Formula & Space group & Method & Remark & Result \\
\hline
VWO5 & I4mm & PET-OMat-S (machine-learned potential) & - & cell volume V (14 atoms) 245.3 Å³ \\
Fe1 Ru1 & Pm3̄m, #221 & DFT-r2SCAN & doubtful & cell volume V 26.27 Å³; number of formula units Z 1 \\
Sr2GeN2F2 & P-3m1 & DFT-r2SCAN & - & cell volume V (Z = 1) 131.3 Å³; volume per atom 18.75 Å³ \\
Co4 Hf3 Zn4 Zr1 & Cm, #8 & PET-OMat-S (machine-learned potential) & - & cell volume V 364.8 Å³; number of formula units Z 2; volume per atom 15.20 Å³ \\
Co1 Hf1 Mn1 Pt1 & Pmmm, #47 & MACE-MPA-0 (machine-learned potential) & - & cell volume V (Z = 1) 59.12 Å³ \\
YScAg4 & Cmmm & DFT-r2SCAN & - & cell volume V (Z = 2) 238.9 Å³; volume per atom 19.91 Å³ \\
ThPb & P213 & DFT-r2SCAN & - & cell volume V 252.9 Å³; number of formula units Z 4 \\
Al2 Ge2 O7 & P4₃2₁2, #96 & DFT-PBEsol & - & cell volume V (Z = 4) 467.3 Å³; volume per atom 10.62 Å³ \\
orthorhombic MgSiN₂ & Pna2₁, #33 & DFT-r2SCAN & - & cell volume V 169.6 Å³; number of atoms in the cell 16; volume per atom 10.60 Å³ \\
B2 La1 Rh3 & P6/mmm, #191 & r2SCAN+rVV10 & - & cell volume V (Z = 1) 81.12 Å³ \\
Ga2 Mn6 Si3 Sn1 & Cmmm, #65 & DFT-HSE06 & doubtful: it relaxed to a cell whose proportions differ from the given one's by over 8% & cell volume V 391.8 Å³; number of formula units Z 2 \\
As1 Nb1 Si1 & P4/nmm, #129 & DFT-PBE & - & cell volume V (Z = 2) 98.51 Å³ \\
Ag1 Mo3 & Pm3̄m, #221 & PBE+SOC & - & cell volume V 63.62 Å³; number of formula units Z 1; volume per atom 15.91 Å³ \\
Cu3 In8 Ir1 & Pm3̄m, #221 & DFT-r2SCAN & - & cell volume V 251.8 Å³; number of atoms in the cell 12; volume per atom 20.98 Å³ \\
Bi4 Hf3 Rh4 Ti1 & P4̄3m, #215 & DFT-HSE06 & - & cell volume V 252.5 Å³; number of formula units Z 1 \\
C1 V3 & Pnma, #62 & r2SCAN+rVV10 & - & cell volume V 173.1 Å³; number of formula units Z 4 \\
Ir1 Ni1 Sr1 Zn1 & R3m, #160 & DFT-r2SCAN & - & cell volume V (hexagonal axes, Z = 3) 242.9 Å³ \\
Co1 Hf4 & I4/m, #87 & DFT-r2SCAN & - & cell volume V (Z = 2) 197.8 Å³ \\
Br1 O4 Sc3 & P4/mmm, #123 & DFT-r2SCAN & - & cell volume V 115.4 Å³; number of atoms in the cell 8; volume per atom 14.43 Å³ \\
Ni4TiGeO8 & F-43m & PET-OMat-S (machine-learned potential) & - & cell volume V (56 atoms) 585.7 Å³ \\
Mn1 N3 Nb3 & Pm3̄m, #221 & DFT-r2SCAN & - & cell volume V (7 atoms) 81.62 Å³ \\
Ga1 Mg3 & Cmcm, #63 & DFT-PBEsol & - & cell volume V (Z = 4) 326.3 Å³; volume per atom 20.39 Å³ \\
Ac3 Bi1 O6 & P3m1, #156 & DFT-r2SCAN & - & cell volume V 176.4 Å³; number of formula units Z 1 \\
Cr1 O6 S1 & P4mm, #99 & DFT-PBEsol & - & cell volume V 98.69 Å³; number of atoms in the cell 8 \\